Simulation summary

The (100) surface of Ba7Tc8O24 (Pm-3m) was studied in DFT-r2SCAN, where its surface formation energy equals 1.1 J/m².
Within DFT-r2SCAN, tetragonal NpO6Rb2Tl (I4/mmm) is found to have an average Bader charge of Rb of 0.87 e, an average Bader charge of Tl of 1.61 e, an average Bader charge of Np of 2.92 e and an average Bader charge of O of -1.04 e.
Within DFT-HSE06, triclinic ordered VI0.5Cl2.5 (P1) is found to have a calculated smallest direct band-gap energy Eg,dir of 2.46 eV and a calculated E_gap with SO coupling of 2.31 eV.
The H–C complex (H(i)–C(O)) in β-Ga2O3 (C2/m) was studied in PBE0 (remark: the host may rearrange around C_O(+2)), where its binding energy Eb for C(O)•• + H(i)• -> (C(O)-H(i))••• (energy released on pairing) equals 0.21 eV.
Within DFT-r2SCAN, Na2UTeO7 (Ama2) is found to have a mean Bader atomic volume of sodium of 8.7 Å^3, a mean Bader atomic volume of uranium of 14.2 Å^3, a mean Bader atomic volume of tellurium of 8.4 Å^3 and a mean Bader atomic volume of oxygen of 15.4 Å^3.
Within r2SCAN+U, orthorhombic CrCuO4 (Cmcm) is found to have a stabilisation energy of spiral magnetic order with respect to the lowest-energy collinear order of 0.0 meV per magnetic atom, a spin-spiral rotation angle per unit length of 0 ° per nm and a departure from collinearity between the closest mutually rotated neighbouring moments in the spiral of 0.00 °.
Within DFT-r2SCAN, tetragonal IrMnRh2 (I4/mmm) is found to have a nearest-neighbour bond length d(Mn–Ir) of 2.69 Å and a Rh–Rh nearest-neighbor distance of 2.69 Å.
defect chalcopyrite CdGa2Se4 (600 K) was studied in r2SCAN+rVV10, where its frequency at which the normalised accumulated lattice thermal conductivity reaches 50% equals 32 1/cm and its frequency at which the normalised accumulated lattice thermal conductivity reaches 90% equals 60 1/cm.
non-crystalline Si0.65Al0.18B0.17O0.498N0.885 was studied in r2SCAN+rVV10 (remark: a learned potential made the glass), where its mass per unit volume equals 2.865 g/cc, its Young's modulus equals 193.471 GPa, its avg. CN of cations equals 3.892, its average bond length d_avg equals 1.704 Å and its ΔE_form equals -1.682 eV atom⁻¹.
Within PBEsol+DMFT, orthorhombic F2MoOTl (Imma) (Imma ordering) is found to have a maximum PM-phase persistent d-shell moment of 0.872 Bohr magnetons, a largest instantaneous d-electron local moment of 1.887 Bohr magnetons and a quasiparticle mass enhancement 1/Z of 2.089.
Within DFT-HSE06, a (010)-oriented surface of orthorhombic Br3CaRb (Pnma) (Br-terminated, with Ca beneath, from the bulk band edges) is found to have a surface electron affinity (EA) of 1.4 eV.
triclinic F6FeRbSb (P1) was studied in r2SCAN+U, where its net magnetization equals 0.30 T.
Within r2SCAN+rVV10, orthorhombic Br4CsGa (Pnma) is found to have an electric field gradient Vzz at Cs of -3.24 ×10²¹ V/m², an electric field gradient asymmetry η at the cesium nucleus of 0.32, a Cs quadrupolar coupling magnitude of 0.269 MHz, a highest Cs NQR frequency of 0.057 MHz, an electric field gradient Vzz at Ga of -0.95 ×10²¹ V/m² and an electric field gradient asymmetry η at the gallium nucleus of 0.72.
Within r2SCAN+rVV10, antiperovskite CNi3Zn is found to have an electronic density of states near the Fermi level (within about 0.4 eV) of 0.680 states/eV per atom.
Within r2SCAN+rVV10 with HSE06 band edges, antisite Zn on the Cu sublattice in tetragonal AgCuSnTe4Zn (I-4) (defect formation energy minimized over growth conditions) is found to have a formation energy E_f of the defect with charge +1 for a Fermi level at the top of the valence band of 0.15 eV and a formation energy E_f of the defect with charge 0 for a Fermi level at the top of the valence band of 0.58 eV.
Within r2SCAN+rVV10, hexagonal MoS2(0001) grown on cubic SnTe(100) is found to have an interfacial work of separation of 0.38 J/m², a shortest nearest-neighbor distance across the interface of 3.51 Å and an interface dipole of 0.33 eV.
Within DFT-r2SCAN, cubic Ca3Ga4Ni4 (I-43m) is found to have an electric field gradient Vzz at Ca of -5.63 ×10²¹ V/m², an electric field gradient asymmetry η at the calcium nucleus of 0.00, a Ca quadrupolar coupling magnitude of 5.56 MHz, a highest Ca NQR frequency of 1.19 MHz, an electric field gradient Vzz at Ni of -0.63 ×10²¹ V/m² and an electric field gradient asymmetry η at the nickel nucleus of 0.00.
Within DFT-r2SCAN, orthorhombic InMg2Pt5 (Pbam) is found to have a n(Pt 5d) per atom summed over filled states of 9.2, an occupied Pt 5d band centre relative to EF of -3.04 eV, a n(In 5s) per atom summed over filled states of 1.2, an occupied In 5s band centre relative to EF of -6.73 eV, a n(In 5p) per atom summed over filled states of 2.5 and an occupied In 5p band centre relative to EF of -3.88 eV.
Within r2SCAN+rVV10, monoclinic CrHf2Na2Te6 (C2/m) is found to have a μ_Cr of 3.60 Bohr magnetons and a μ_Hf of 0.08 Bohr magnetons.
Hf-site Zr in hexagonal B4HfTa (P6/mmm) (1-in-4 replacement) was studied in DFT-HSE06 (remark: doubtful), where its electronic density of states near the Fermi level (within about 0.4 eV) equals 0.207 states/eV per atom.
tetragonal CaNPPb2 (P4/mmm) was studied in PET-OMat-S (machine-learned potential), where its atomic volume equals 24 Å^3/atom.
Within r2SCAN+rVV10 shifted to the HSE06 gap, rock salt CsI is found to have a static index of refraction (electronic only) of 1.70, a clamped-ion dielectric permittivity ε(∞) of 2.88, a refractive index at 589 nm of 1.73, a νd of 27, a direct absorption onset at α = 1 μm⁻¹ of 5.00 eV and a calculated absorption threshold measured from the band-gap energy of 0.01 eV. Experimentally, CsI (CsCl type, Pm-3m) has an electronic permittivity of 3 (infrared reflectivity oscillator fit). Experimentally, CsI (Pm-3m) has a refractive index of 1.79 (typical value).
Within DFT-r2SCAN, rhombohedral La2MgO6Si (R-3) is found to have a convex hull distance ΔE_hull of 38 meV atom⁻¹, a cohesive energy Ec of 6.57 eV atom⁻¹ and a crystal density of 6.40 g/cc.
Hf5VC6 (C2/m) was studied in LAK, where its atomic volume equals 12 Å^3/atom.
monoclinic KRbSe4SrZn2 (Cm) was studied in SevenNet-l3i5+D3(BJ) (machine-learned potential), where its atomic volume equals 28 Å^3/atom.
Within DFT-PBEsol, TiIr2Cu (I4/mmm) is found to have a softest optical mode frequency at q = 0 (negative if unstable) of 114.2 1/cm, a phonon resistivity ρph perpendicular to c at T = 300 K of 21.98 μΩ cm, a ρc (phonon-limited, 300 K) of 20.91 μΩ cm, an electron-phonon interaction constant lambda of 0.585 and an electronic MFP λe (T = 300 K) of 4.119 nm.
Within DFT-r2SCAN, trigonal CTaTi (P3m1) is found to have a DOS at EF with SOC of 0.68 per eV per atom and an atomisation energy per atom including spin-orbit effects of 7.28 eV atom⁻¹.
Within DFT-r2SCAN, Pd8ZnAs2 (Cm) is found to have a n(Pd 4d) per atom summed over filled states of 9.3, an occupied Pd 4d band centre relative to EF of -2.84 eV, a n(Zn 3d) per atom summed over filled states of 10, an occupied Zn 3d band centre relative to EF of -7.00 eV, a n(As 4s) per atom summed over filled states of 1.6 and an occupied As 4s band centre relative to EF of -12.08 eV.
Within DFT-r2SCAN, monoclinic Ba(BrO3)2·H2O (C2/c) is found to have a vibrational free energy F_vib at T = 50 K of 102 meV atom⁻¹, a vibrational free energy F_vib at T = 100 K of 99 meV atom⁻¹, a vibrational free energy F_vib at T = 200 K of 85 meV atom⁻¹, a vibrational free energy F_vib at T = 298 K of 64 meV atom⁻¹, a vibrational free energy F_vib at T = 600 K of -34 meV atom⁻¹ and a vibrational free energy F_vib at T = 1000 K of -216 meV atom⁻¹.
Within r2SCAN+rVV10, orthorhombic Ba3Br2Si (Immm) is found to have a volume-normalized absorption cross section of a small nanosphere in water (400–700 nm) of 18 μm²/μm³ and a volume-normalized absorption cross section of a small nanosphere in water (700–1350 nm) of 7.2 μm²/μm³.
hexagonal FeGe2In3Sc3 (P-62m) was studied in PET-OMat-S (machine-learned potential), where its atomic volume equals 20 Å^3/atom.
monoclinic ordered Sn0.375Ge0.25Si0.375 (Cm) was studied in HSEsol, where its calculated electronic band gap equals 0.5 eV.